{"formula": "WNb6Pd", "sg": "I4/mmm, tetragonal", "xc": "HSE06", "mean density of states in a window of roughly ±0.2 eV centred on EF [states/eV per atom]": 0.553, "arithmetic mean of the Voigt and Reuss shear moduli [GPa]": 67.89, "E_Hill [GPa]": 183.5, "elastic modulus C11 [GPa]": 306.0, "elastic modulus C12 [GPa]": 167.6, "elastic modulus C13 [GPa]": 155.5}
{"formula": "FeCo2PdN", "sg": "P4/mmm, tetragonal", "case": "+2.25% shear strain between [110] and [001]", "xc": "LDA+SOC", "mean density of states in a window of roughly ±0.2 eV centred on EF [states/eV per atom]": 1.098, "maximum local spin moment [Bohr magnetons]": 2.575, "maximum absolute site-resolved orbital moment m_orb [Bohr magnetons]": 0.064}
{"formula": "A15 Cr3Ru", "sg": "Pm-3n", "xc": "LDA", "mean density of states in a window of roughly ±0.2 eV centred on EF [states/eV per atom]": 1.409}
{"formula": "TaNbWMo", "sg": "I4/mmm, tetragonal", "case": "-0.5% biaxial strain in the (001) plane", "xc": "HSE06", "mean density of states in a window of roughly ±0.2 eV centred on EF [states/eV per atom]": 0.579, "strain-induced change in total energy [meV per atom]": 0.834, "average in-plane stress (tensile positive) [GPa]": -2.012}
{"formula": "In2GaAs2Sb", "sg": "P-3m1, trigonal", "case": "+1.12% shear strain between [0001] and [1-100]", "xc": "HSE06", "mean density of states in a window of roughly ±0.2 eV centred on EF [states/eV per atom]": 0.435}
{"formula": "LaPd2Ga", "sg": "R-3m, rhombohedral", "xc": "HISS", "mean density of states in a window of roughly ±0.2 eV centred on EF [states/eV per atom]": 0.424, "average band velocity magnitude at EF [10⁵ m/s]": 6.874}
{"formula": "Sc6MgZnO2", "sg": "Fm-3m, cubic", "case": "+1.6% biaxial strain in the (110) plane, other dimensions held", "xc": "r2SCAN", "mean density of states in a window of roughly ±0.2 eV centred on EF [states/eV per atom]": 0.503, "average in-plane stress (tensile positive) [GPa]": 3.684}
{"formula": "Pd3In2As (100)", "sg": "Cmc21, orthorhombic", "case": "11.6 Å film", "xc": "HISS", "mean density of states in a window of roughly ±0.2 eV centred on EF [states/eV per atom]": 0.435}
{"formula": "CaMgGa3", "sg": "I-4m2, tetragonal", "xc": "HSE06", "mean density of states in a window of roughly ±0.2 eV centred on EF [states/eV per atom]": 0.195}
{"formula": "In5NAs4", "sg": "R3m, rhombohedral", "xc": "BEEF-vdW", "mean density of states in a window of roughly ±0.2 eV centred on EF [states/eV per atom]": 0.104}
{"formula": "ZrS", "sg": "P4/nmm", "xc": "r2SCAN", "mean density of states in a window of roughly ±0.2 eV centred on EF [states/eV per atom]": 0.621, "average band velocity magnitude at EF [10⁵ m/s]": 5.093}
{"formula": "Ta2NbCN2", "sg": "Cm, monoclinic", "xc": "PBEsol", "mean density of states in a window of roughly ±0.2 eV centred on EF [states/eV per atom]": 0.448, "arithmetic mean of the Voigt and Reuss shear moduli [GPa]": 214.8, "E_Hill [GPa]": 530.9, "polarization-averaged intraband plasma energy [eV]": 3.927, "directionally averaged resistivity–mean free path product [10⁻¹⁶ Ω m²]": 13.05, "ν_VRH": 0.236}
{"formula": "HfTiSe2Te2", "sg": "Pm, monoclinic", "xc": "rVV10", "mean density of states in a window of roughly ±0.2 eV centred on EF [states/eV per atom]": 0.328, "arithmetic mean of the Voigt and Reuss shear moduli [GPa]": 19.47, "E_Hill [GPa]": 48.67, "ν_VRH": 0.250}
{"formula": "WFe5", "sg": "P-62m", "xc": "r2SCAN", "mean density of states in a window of roughly ±0.2 eV centred on EF [states/eV per atom]": 1.106, "arithmetic mean of the Voigt and Reuss shear moduli [GPa]": 160.6, "E_Hill [GPa]": 411.8, "elastic modulus C11 [GPa]": 523.9, "elastic modulus C12 [GPa]": 247.2, "elastic modulus C13 [GPa]": 171.9}
{"formula": "RuPd3Ir2Si3", "sg": "Amm2", "xc": "PBEsol", "mean density of states in a window of roughly ±0.2 eV centred on EF [states/eV per atom]": 0.581, "arithmetic mean of the Voigt and Reuss shear moduli [GPa]": 69.17, "E_Hill [GPa]": 188.9, "ν_VRH": 0.366, "longitudinal acoustic velocity (polycrystalline average) [km s⁻¹]": 5.254, "transverse sound velocity vt of the polycrystalline aggregate [km s⁻¹]": 2.418}
{"formula": "Sr2Pt2Sn (100)", "sg": "C2/c, monoclinic", "case": "9.8 Å film", "xc": "HISS", "remark": "doubtful", "mean density of states in a window of roughly ±0.2 eV centred on EF [states/eV per atom]": 0.279}
{"formula": "Ca5Ga (110)", "sg": "P4/mmm, tetragonal", "case": "7.9 Å film", "xc": "PBEsol", "mean density of states in a window of roughly ±0.2 eV centred on EF [states/eV per atom]": 1.075}
{"formula": "Mo3In", "sg": "P4/mmm, tetragonal", "xc": "SCAN", "mean density of states in a window of roughly ±0.2 eV centred on EF [states/eV per atom]": 0.591, "average band velocity magnitude at EF [10⁵ m/s]": 3.471}
{"formula": "ScNi2Cd", "sg": "Fm-3m, cubic", "case": "on the lattice of ScPd2Cd", "xc": "revTPSS", "mean density of states in a window of roughly ±0.2 eV centred on EF [states/eV per atom]": 0.789, "average band velocity magnitude at EF [10⁵ m/s]": 4.440, "maximum local spin moment [Bohr magnetons]": 0.000}
{"formula": "TiIr2Ge", "sg": "Fm-3m, cubic", "case": "on the lattice of FeIr2Ge", "xc": "rSCAN", "mean density of states in a window of roughly ±0.2 eV centred on EF [states/eV per atom]": 1.525, "average band velocity magnitude at EF [10⁵ m/s]": 2.035}
{"formula": "hexagonal tantalum disilicide", "case": "+2% uniaxial strain along [11-20], other dimensions held", "xc": "AM05", "mean density of states in a window of roughly ±0.2 eV centred on EF [states/eV per atom]": 0.359, "strain-induced change in total energy [meV per atom]": 6.752, "applied uniaxial stress (σ > 0 for tension) [GPa]": 7.483}
{"formula": "LaNi2AsN", "sg": "Cmcm, orthorhombic", "case": "+1.5% shear strain between [001] and [010]", "xc": "LAK", "mean density of states in a window of roughly ±0.2 eV centred on EF [states/eV per atom]": 0.646}
{"formula": "Nb5Pt", "sg": "Cmmm, orthorhombic", "xc": "HSE06", "mean density of states in a window of roughly ±0.2 eV centred on EF [states/eV per atom]": 0.617}
{"formula": "V2CuGa", "sg": "P21/m, monoclinic", "xc": "r²SCAN+SOC", "mean density of states in a window of roughly ±0.2 eV centred on EF [states/eV per atom]": 0.549}
{"formula": "Ta5Pt (100)", "sg": "Cmmm, orthorhombic", "case": "10.0 Å film", "xc": "HSE06", "mean density of states in a window of roughly ±0.2 eV centred on EF [states/eV per atom]": 0.676}
{"formula": "LuPtP", "sg": "P-6m2, hexagonal", "xc": "r2SCAN", "mean density of states in a window of roughly ±0.2 eV centred on EF [states/eV per atom]": 0.327, "average band velocity magnitude at EF [10⁵ m/s]": 6.392}
{"formula": "BaMgAg2Zn", "sg": "Imm2, orthorhombic", "xc": "HSE06", "mean density of states in a window of roughly ±0.2 eV centred on EF [states/eV per atom]": 0.419}
{"formula": "NbMo2", "sg": "Cmme, orthorhombic", "xc": "OFR2", "mean density of states in a window of roughly ±0.2 eV centred on EF [states/eV per atom]": 0.590}
{"formula": "MoAs", "sg": "P-6m2", "case": "-3% uniaxial strain along [0001], other dimensions held", "xc": "PBEsol", "mean density of states in a window of roughly ±0.2 eV centred on EF [states/eV per atom]": 0.469, "average band velocity magnitude at EF [10⁵ m/s]": 5.311, "polarization-averaged intraband plasma energy [eV]": 5.064, "intraband plasma frequency ωp (E ∥ ab) [eV]": 4.853, "ħω_p,c [eV]": 5.460, "directionally averaged resistivity–mean free path product [10⁻¹⁶ Ω m²]": 11.77}
{"formula": "Hf4TiN4", "sg": "I4/m, tetragonal", "xc": "r2SCAN", "mean density of states in a window of roughly ±0.2 eV centred on EF [states/eV per atom]": 0.435}
{"formula": "Ti2Cd", "sg": "I4/mmm, tetragonal", "case": "on the lattice of Ti2Ir", "xc": "r²SCAN+rVV10", "mean density of states in a window of roughly ±0.2 eV centred on EF [states/eV per atom]": 0.726, "average band velocity magnitude at EF [10⁵ m/s]": 3.370}
{"formula": "OsPdAs", "sg": "F-43m", "xc": "HSE06", "mean density of states in a window of roughly ±0.2 eV centred on EF [states/eV per atom]": 0.323, "average band velocity magnitude at EF [10⁵ m/s]": 9.358, "arithmetic mean of the Voigt and Reuss shear moduli [GPa]": 91.64, "E_Hill [GPa]": 242.1, "elastic modulus C11 [GPa]": 393.4, "elastic modulus C12 [GPa]": 141.2}